Computed values

According to r²SCAN, rhombohedral KNa2AlH6 (space group R3) has a conventional cell volume (hexagonal axes, Z = 3) of 366.3 Å³.

At the SevenNet-0 (machine-learned potential) level, AlB2-type vanadium diboride shows a cell volume V (3 atoms) of 23.59 Å³.

According to optB88-vdW, monoclinic Er9Zr2Co2Ni6Bi11 (space group C2) has a volume of the unit cell of 1414 Å³, a number of formula units Z of 2 and a volume per atom of 23.56 Å³.

According to r2SCAN+rVV10, CsK2P (space group Fm-3m) has a cell volume of 519.7 Å³, a number of atoms in the cell of 16 and a volume per atom of 32.48 Å³.

According to GGA-PBEsol, monoclinic In4N3F3 (space group C2) has a unit-cell volume of 280.7 Å³ and a number of formula units Z of 2.

According to r2SCAN+SOC, Pd6In3Mg2Ga (space group Cmmm) has a cell volume of 392.2 Å³, a number of atoms in the cell of 24 and a volume per atom of 16.34 Å³.

At the PET-OMat-S (machine-learned potential) level, monoclinic Mg2Cd3Se2S3 (space group Cm) shows a conventional cell volume of 526.3 Å³ and a number of formula units Z of 2.

At the r²SCAN level, tetragonal Ho2Ni2In (space group P4/mbm) shows a volume of the conventional unit cell of 192.9 Å³ and a number of atoms in the cell of 10.